Calculations on HgP2 in P-3m1 with r²SCAN+rVV10 yield a K/G of 2.07, a P-wave velocity VP of 2.97 km s⁻¹, a shear wave velocity of 1.61 km s⁻¹, a mean acoustic wave velocity of 1.80 km s⁻¹, a Debye temperature of 189 K and a lower limit of lattice thermal conductivity of 0.43 W/(m·K).

With optB88-vdW, we obtain for C15 Zn2Hf in Fd-3m an E_f of -0.2 eV/atom.